Q: What does r2SCAN+U give for Cs$_{4}$Co$_{3}$F$_{10}$ in P$\bar{1}$?
A: The conventional cell volume is 625.9 Å³ and the number of formula units Z is 2.

Q: What does GFN1-xTB (tight binding) give for InN in F$\bar{4}$3m?
A: The conventional cell volume is 139.3 Å³, the number of formula units Z is 4 and the volume per atom is 17.41 Å³.